Calculated properties

r2SCAN run on Sc2Co2Ge in Immm finished: intensity reflection coefficient at 450 nm = 50 %, intensity reflection coefficient at 550 nm = 52 %, intensity reflection coefficient at 633 nm = 51 %, intensity reflection coefficient at 650 nm = 52 %
r2SCAN run on Y2Ru3Zn in R-3m finished: intensity reflection coefficient at 450 nm = 58 %, intensity reflection coefficient at 550 nm = 60 %, intensity reflection coefficient at 633 nm = 63 %, intensity reflection coefficient at 650 nm = 64 %
r2SCAN run on GeP3 (germanium triphosphide) in Pmm2 finished: intensity reflection coefficient at 450 nm = 59 %, intensity reflection coefficient at 550 nm = 60 %, intensity reflection coefficient at 633 nm = 58 %, intensity reflection coefficient at 650 nm = 58 %
r2SCAN run on Cu15Al4Ge in P4/mmm finished: intensity reflection coefficient at 450 nm = 48 %, intensity reflection coefficient at 550 nm = 52 %, intensity reflection coefficient at 633 nm = 82 %, intensity reflection coefficient at 650 nm = 83 %
r2SCAN run on Ba2MgAu3Sn4 in P-4m2 finished: intensity reflection coefficient at 450 nm = 48 %, intensity reflection coefficient at 550 nm = 47 %, intensity reflection coefficient at 633 nm = 49 %, intensity reflection coefficient at 650 nm = 49 %
r2SCAN run on YCu9Ga2 in I41/amd finished: intensity reflection coefficient at 450 nm = 55 %, intensity reflection coefficient at 550 nm = 61 %, intensity reflection coefficient at 633 nm = 71 %, intensity reflection coefficient at 650 nm = 73 %
r2SCAN run on Nb12RuIn3 in Pmmm finished: intensity reflection coefficient at 450 nm = 59 %, intensity reflection coefficient at 550 nm = 62 %, intensity reflection coefficient at 633 nm = 65 %, intensity reflection coefficient at 650 nm = 65 %
r2SCAN run on CaMg3In9 in C2/m finished: intensity reflection coefficient at 450 nm = 83 %, intensity reflection coefficient at 550 nm = 82 %, intensity reflection coefficient at 633 nm = 80 %, intensity reflection coefficient at 650 nm = 80 %
r2SCAN run on TaRh in P4/mmm finished: intensity reflection coefficient at 450 nm = 57 %, intensity reflection coefficient at 550 nm = 58 %, intensity reflection coefficient at 633 nm = 53 %, intensity reflection coefficient at 650 nm = 51 %
r2SCAN run on Ba2CoIrGa6 in R-3m finished: intensity reflection coefficient at 450 nm = 50 %, intensity reflection coefficient at 550 nm = 50 %, intensity reflection coefficient at 633 nm = 50 %, intensity reflection coefficient at 650 nm = 51 %
r2SCAN run on NbMoB3 in Cmcm finished: intensity reflection coefficient at 450 nm = 52 %, intensity reflection coefficient at 550 nm = 62 %, intensity reflection coefficient at 633 nm = 70 %, intensity reflection coefficient at 650 nm = 70 %
r2SCAN run on Ca2Zn2Ge3 in Cmcm finished: intensity reflection coefficient at 450 nm = 54 %, intensity reflection coefficient at 550 nm = 51 %, intensity reflection coefficient at 633 nm = 49 %, intensity reflection coefficient at 650 nm = 50 %
r2SCAN run on Ta2Nb3W3 in Immm finished: intensity reflection coefficient at 450 nm = 53 %, intensity reflection coefficient at 550 nm = 55 %, intensity reflection coefficient at 633 nm = 57 %, intensity reflection coefficient at 650 nm = 58 %
r2SCAN+rVV10 run on Pt2Te4Cl in R-3m finished: intensity reflection coefficient at 450 nm = 60 %, intensity reflection coefficient at 550 nm = 57 %, intensity reflection coefficient at 633 nm = 54 %, intensity reflection coefficient at 650 nm = 54 %
r2SCAN run on Zr6Pd7Ga16 in Fm-3m finished: intensity reflection coefficient at 450 nm = 54 %, intensity reflection coefficient at 550 nm = 57 %, intensity reflection coefficient at 633 nm = 55 %, intensity reflection coefficient at 650 nm = 55 %
r2SCAN run on Rh5Ir4Zn in P4/mmm finished: intensity reflection coefficient at 450 nm = 75 %, intensity reflection coefficient at 550 nm = 77 %, intensity reflection coefficient at 633 nm = 76 %, intensity reflection coefficient at 650 nm = 76 %
r2SCAN run on ordered ScTe0.5Se0.5 in P63/mmc finished: intensity reflection coefficient at 450 nm = 20 %, intensity reflection coefficient at 550 nm = 41 %, intensity reflection coefficient at 633 nm = 51 %, intensity reflection coefficient at 650 nm = 52 %
r2SCAN run on MnAgZn6 in P4/mmm finished: intensity reflection coefficient at 450 nm = 64 %, intensity reflection coefficient at 550 nm = 66 %, intensity reflection coefficient at 633 nm = 68 %, intensity reflection coefficient at 650 nm = 69 %
r2SCAN+rVV10 run on Nb2PTe2 in R-3m finished: intensity reflection coefficient at 450 nm = 44 %, intensity reflection coefficient at 550 nm = 51 %, intensity reflection coefficient at 633 nm = 45 %, intensity reflection coefficient at 650 nm = 43 %
r2SCAN run on BaNi3Ga2 in C2/m finished: intensity reflection coefficient at 450 nm = 48 %, intensity reflection coefficient at 550 nm = 53 %, intensity reflection coefficient at 633 nm = 56 %, intensity reflection coefficient at 650 nm = 57 %
r2SCAN run on La2PtSi3 in P6/mmm finished: intensity reflection coefficient at 450 nm = 46 %, intensity reflection coefficient at 550 nm = 47 %, intensity reflection coefficient at 633 nm = 51 %, intensity reflection coefficient at 650 nm = 51 %
r2SCAN run on Mg2Au5Ga in Pbam finished: intensity reflection coefficient at 450 nm = 75 %, intensity reflection coefficient at 550 nm = 78 %, intensity reflection coefficient at 633 nm = 78 %, intensity reflection coefficient at 650 nm = 79 %
r2SCAN run on Ir2NiGe in Fmmm finished: intensity reflection coefficient at 450 nm = 55 %, intensity reflection coefficient at 550 nm = 56 %, intensity reflection coefficient at 633 nm = 60 %, intensity reflection coefficient at 650 nm = 62 %
r2SCAN run on Ca2Zn7 in R-3m finished: intensity reflection coefficient at 450 nm = 64 %, intensity reflection coefficient at 550 nm = 62 %, intensity reflection coefficient at 633 nm = 70 %, intensity reflection coefficient at 650 nm = 71 %
r2SCAN run on SrIr2GeAs in I4mm finished: intensity reflection coefficient at 450 nm = 40 %, intensity reflection coefficient at 550 nm = 44 %, intensity reflection coefficient at 633 nm = 48 %, intensity reflection coefficient at 650 nm = 49 %
r2SCAN run on IrGaAl4 in I41/amd finished: intensity reflection coefficient at 450 nm = 48 %, intensity reflection coefficient at 550 nm = 39 %, intensity reflection coefficient at 633 nm = 43 %, intensity reflection coefficient at 650 nm = 47 %
r2SCAN run on ZrNbW14 in Cmmm finished: intensity reflection coefficient at 450 nm = 53 %, intensity reflection coefficient at 550 nm = 55 %, intensity reflection coefficient at 633 nm = 59 %, intensity reflection coefficient at 650 nm = 60 %
r2SCAN run on VRh4Pt4 in I4/mmm finished: intensity reflection coefficient at 450 nm = 75 %, intensity reflection coefficient at 550 nm = 77 %, intensity reflection coefficient at 633 nm = 79 %, intensity reflection coefficient at 650 nm = 79 %
r2SCAN+rVV10 run on GaSb4Te7 in P-3m1 finished: intensity reflection coefficient at 450 nm = 72 %, intensity reflection coefficient at 550 nm = 68 %, intensity reflection coefficient at 633 nm = 65 %, intensity reflection coefficient at 650 nm = 65 %
r2SCAN run on Y2Pd3CuSi4 in P-4m2 finished: intensity reflection coefficient at 450 nm = 41 %, intensity reflection coefficient at 550 nm = 48 %, intensity reflection coefficient at 633 nm = 51 %, intensity reflection coefficient at 650 nm = 51 %
r2SCAN run on YInGa2 in P4/mmm finished: intensity reflection coefficient at 450 nm = 69 %, intensity reflection coefficient at 550 nm = 71 %, intensity reflection coefficient at 633 nm = 70 %, intensity reflection coefficient at 650 nm = 70 %
r2SCAN run on IrGe2 in Pnnm finished: intensity reflection coefficient at 450 nm = 40 %, intensity reflection coefficient at 550 nm = 40 %, intensity reflection coefficient at 633 nm = 39 %, intensity reflection coefficient at 650 nm = 39 %